First-principles data

When SrRh4B [P6/mmm] is calculated with r2SCAN, the field gradient Vzz (B) is -0.37 ×10²¹ V/m², the field gradient's asymmetry (B) is 0.00, the quadrupole coupling size (B) is 0.364 MHz and the highest NQR line (B) is 0.182 MHz.

We ran r²SCAN+U on Fe2ScF9 [P-3m1] and found that its field gradient Vzz (Fe) is 0.181 ×10²¹ V/m², its field gradient's asymmetry (Fe) is 0.00, its field gradient Vzz (Sc) is -0.38 ×10²¹ V/m², its field gradient's asymmetry (Sc) is 0.00, its quadrupole coupling size (Sc) is 2.02 MHz and its highest NQR line (Sc) is 0.434 MHz.

When Ca3MgAu3 [Cmcm] is calculated with r2SCAN, the field gradient Vzz (Mg) is 2.18 ×10²¹ V/m², the field gradient's asymmetry (Mg) is 0.02, the quadrupole coupling size (Mg) is 10.5 MHz and the highest NQR line (Mg) is 3.15 MHz.

We ran r2SCAN on K3Ca4F12 [Im-3] and found that its field gradient Vzz (K) is -2.17 ×10²¹ V/m², its field gradient's asymmetry (K) is 0.85, its quadrupole coupling size (K) is 3.17 MHz, its highest NQR line (K) is 1.77 MHz, its field gradient Vzz (Ca) is 2.12 ×10²¹ V/m² and its field gradient's asymmetry (Ca) is 0.00.

When Sr2Au17 [R-3m] is calculated with r2SCAN, the field gradient Vzz (Sr) is 2.19 ×10²¹ V/m², the field gradient's asymmetry (Sr) is 0.00, the quadrupole coupling size (Sr) is 16.2 MHz and the highest NQR line (Sr) is 2.70 MHz.

We ran r2SCAN on Ba3FeN3 [P6_3/m] and found that its field gradient Vzz (N) is -1.06 ×10²¹ V/m², its field gradient's asymmetry (N) is 0.25, its quadrupole coupling size (N) is 0.525 MHz and its highest NQR line (N) is 0.426 MHz.

When YNb2Fe2 [I4/mmm] is calculated with r2SCAN, the field gradient Vzz (Y) is 3.28 ×10²¹ V/m², the field gradient's asymmetry (Y) is 0.00, the field gradient Vzz (Nb) is 8.68 ×10²¹ V/m², the field gradient's asymmetry (Nb) is 0.00, the quadrupole coupling size (Nb) is 67.2 MHz and the highest NQR line (Nb) is 11.2 MHz.

When Cs2Cu3HfF12 [R-3m] is calculated with r²SCAN+U, the field gradient Vzz (Cs) is -0.33 ×10²¹ V/m², the field gradient's asymmetry (Cs) is 0.54, the quadrupole coupling size (Cs) is 0.027 MHz, the highest NQR line (Cs) is 0.006 MHz, the field gradient Vzz (Cu) is -22.4 ×10²¹ V/m² and the field gradient's asymmetry (Cu) is 0.05.

When La6FeNi2 [P21/c] is calculated with r2SCAN, the field gradient Vzz (Fe) is -3.15 ×10²¹ V/m², the field gradient's asymmetry (Fe) is 0.82, the field gradient Vzz (Ni) is -5.16 ×10²¹ V/m², the field gradient's asymmetry (Ni) is 0.56, the quadrupole coupling size (Ni) is 20.2 MHz and the highest NQR line (Ni) is 10.6 MHz.

When Ti4ZnInN2 [P-6m2] is calculated with r2SCAN, the field gradient Vzz (Zn) is -9.60 ×10²¹ V/m², the field gradient's asymmetry (Zn) is 0.00, the quadrupole coupling size (Zn) is 28.3 MHz, the highest NQR line (Zn) is 8.49 MHz, the field gradient Vzz (In) is -21.8 ×10²¹ V/m² and the field gradient's asymmetry (In) is 0.00.

When Y5Mg4Pd2 [Pbam] is calculated with r2SCAN, the field gradient Vzz (Pd) is 9.80 ×10²¹ V/m², the field gradient's asymmetry (Pd) is 0.71, the quadrupole coupling size (Pd) is 156 MHz and the highest NQR line (Pd) is 43.4 MHz.

We ran r2SCAN on VCrPd6 [P4/mmm] and found that its field gradient Vzz (V) is -1.04 ×10²¹ V/m², its field gradient's asymmetry (V) is 0.00, its quadrupole coupling size (V) is 1.31 MHz, its highest NQR line (V) is 0.280 MHz, its field gradient Vzz (Cr) is -0.97 ×10²¹ V/m² and its field gradient's asymmetry (Cr) is 0.00.

When C14H26CdN2O14S2 [P-1] is calculated with r²SCAN+rVV10, the field gradient Vzz (N) is -9.18 ×10²¹ V/m², the field gradient's asymmetry (N) is 0.28, the quadrupole coupling size (N) is 4.54 MHz, the highest NQR line (N) is 3.72 MHz, the field gradient Vzz (Cd) is -3.31 ×10²¹ V/m² and the field gradient's asymmetry (Cd) is 0.29.

When C4H12O14P2Zn [P-1] is calculated with r²SCAN+rVV10, the field gradient Vzz (Zn) is -2.23 ×10²¹ V/m², the field gradient's asymmetry (Zn) is 0.77, the quadrupole coupling size (Zn) is 6.59 MHz, the highest NQR line (Zn) is 1.81 MHz, the field gradient Vzz (P) is -4.94 ×10²¹ V/m² and the field gradient's asymmetry (P) is 0.83.

We ran r2SCAN on Li2MgSiSe4 [Pmn2_1] and found that its field gradient Vzz (Li) is -0.043 ×10²¹ V/m², its field gradient's asymmetry (Li) is 0.90, its quadrupole coupling size (Li) is 0.041 MHz, its highest NQR line (Li) is 0.023 MHz, its field gradient Vzz (Mg) is 0.39 ×10²¹ V/m² and its field gradient's asymmetry (Mg) is 0.29.

We ran r2SCAN on BaCu4Zn9 [I4/mcm] and found that its field gradient Vzz (Cu) is -1.37 ×10²¹ V/m², its field gradient's asymmetry (Cu) is 0.76, its quadrupole coupling size (Cu) is 7.30 MHz and its highest NQR line (Cu) is 3.99 MHz.